compound, space group, method, remark, result, experiment
black dioptase (CuSiO₃), R3̄, r²SCAN, -, E above hull 50 meV per atom; E_coh 5.49 eV per atom; density 2.98 g/cm3, -
KCo₂Se₃ (potassium cobalt selenide), P2₁/m, r²SCAN, -, E above hull 49 meV per atom; E_coh 3.56 eV per atom; density 4.95 g/cm3, -
Sc₃RhO₆ (scandium rhodium oxide), R3̄, r²SCAN, -, E above hull 5 meV per atom; E_coh 6.57 eV per atom; density 4.77 g/cm3, -
BaYZn₃CoO₇, Cmc2₁, r2SCAN+U, -, E above hull 14 meV per atom; density 5.50 g/cm3, -
chalcopyrite MgSiP₂, I4̄2d, r²SCAN, -, E above hull 0.0 meV per atom; E_coh 3.81 eV per atom; density 2.28 g/cm3, "density 2.296 g/cm³ (chalcopyrite, X-ray)"
Ba₃GeSe₄, Pmn2₁, r2SCAN+rVV10, -, E above hull 90 meV per atom; E_coh 4.50 eV per atom; density 4.86 g/cm3, -
FrGdZnPo3, Cmcm, r2SCAN+rVV10, -, E above hull 0.0 meV per atom; density 7.62 g/cm3; formation energy with SOC -0.932 eV per atom, -
FrCoF₆ (francium cobalt fluoride), P1̄, r2SCAN+U, -, E above hull 0.0 meV per atom; density 4.82 g/cm3; formation energy with SOC -1.958 eV per atom, -
LiTlTcF6, P-31c, r²SCAN, -, E above hull 27 meV per atom; E_coh 4.25 eV per atom; density 4.77 g/cm3; formation energy with SOC -2.537 eV per atom, -
MgMnF₆ (magnesium manganese fluoride), P3̄1c, r2SCAN+U, -, E above hull 12 meV per atom; density 3.56 g/cm3, "MgMnF6 (LiSbF6 type, R-3): density 3.39 g/cm³ (X-ray density)"
HgCdPBr, Pmma, r2SCAN+rVV10, -, E above hull 47 meV per atom; E_coh 2.20 eV per atom; density 6.09 g/cm3; formation energy with SOC -0.428 eV per atom, -
B₃N₃Cl₆, R3, r2SCAN+rVV10, -, E above hull 309 meV per atom; E_coh 4.15 eV per atom; density 2.19 g/cm3, -
Rb₃PuNb₂O₈ (rubidium plutonium niobium oxide), P3̄m1, r²SCAN, -, E above hull 9 meV per atom; E_coh 5.68 eV per atom; density 5.03 g/cm3; formation energy with SOC -2.722 eV per atom, -
PtRu₂O₆ (platinum ruthenium oxide), P3̄m1, r²SCAN, -, E above hull 95 meV per atom; E_coh 4.85 eV per atom; density 8.25 g/cm3; formation energy with SOC -0.933 eV per atom, -
SmSBr, Pmmn, r2SCAN+rVV10, 4f levels left out, E above hull 48 meV per atom; density 4.79 g/cm3, "SmSBr (monoclinic, P21/c): density 5.35 g/cm³ (X-ray density)"
Ag₃HS₂, R3̄m, r²SCAN, -, E above hull 31 meV per atom; E_coh 2.91 eV per atom; density 5.23 g/cm3, -